According to full matrix elements in PBEsol, on HSE06's bands, SrCu2O2 (I41/amd) (carriers: both) has an electron mobility calculated with full electron–phonon matrix elements of 110 cm²/Vs.

According to full matrix elements in PBEsol, on HSE06's bands, LiMg2InTe4 (I-42m) has an electron mobility calculated with full electron–phonon matrix elements of 110 cm²/Vs.